Simulation summary

Compound	Space group	Functional	Result
Ni2La6N	P21/c	DFT (r2SCAN)	nearest neighbours (La–N) 2.52 Å; nearest neighbours (La–Ni) 2.73 Å
RuSbP	P21/c	DFT (r2SCAN)	nearest neighbours (Ru–P) 2.29 Å; nearest neighbours (Sb–P) 2.63 Å
Hg2SrCs2I6	C2/m	r2SCAN+rVV10	nearest neighbours (Hg–Hg) 2.63 Å; nearest neighbours (Hg–I) 2.87 Å; nearest neighbours (Sr–I) 3.25 Å; nearest neighbours (Cs–I) 3.84 Å
Ag3Na3Sb2	R-3m	r2SCAN+rVV10	nearest neighbours (Ag–Sb) 2.73 Å; nearest neighbours (Na–Sb) 3.21 Å
SnRuVTi	F-43m	DFT (r2SCAN)	nearest neighbours (Ti–Ru) 2.74 Å; nearest neighbours (Ti–V) 2.74 Å; nearest neighbours (V–Sn) 2.74 Å
FeScP	P-62m	DFT (r2SCAN)	nearest neighbours (Fe–P) 2.37 Å; nearest neighbours (Sc–P) 2.63 Å
TiAlCuS4	Imma	DFT (r2SCAN)	nearest neighbours (Cu–S) 2.26 Å; nearest neighbours (Al–S) 2.40 Å; nearest neighbours (Ti–S) 2.43 Å
HgPdSe2	C2/m	r2SCAN+rVV10	nearest neighbours (Pd–Se) 2.47 Å; nearest neighbours (Hg–Se) 2.51 Å
Pd4MgY2Ge3	P-4m2	DFT (r2SCAN)	nearest neighbours (Pd–Ge) 2.40 Å; nearest neighbours (Mg–Pd) 2.58 Å; nearest neighbours (Y–Ge) 3.17 Å
Pa4Na3CsO12	Im-3	DFT (r2SCAN)	nearest neighbours (Pa–O) 2.19 Å; nearest neighbours (Na–O) 2.47 Å; nearest neighbours (Cs–O) 3.05 Å
NiTmP	P63/mmc	DFT (r2SCAN)	nearest neighbours (Ni–P) 2.22 Å; nearest neighbours (Tm–Ni) 2.87 Å; nearest neighbours (Tm–P) 2.89 Å
Ga2In8Ag	Immm	DFT (r2SCAN)	nearest neighbours (Ag–In) 2.96 Å; nearest neighbours (In–Ga) 3.04 Å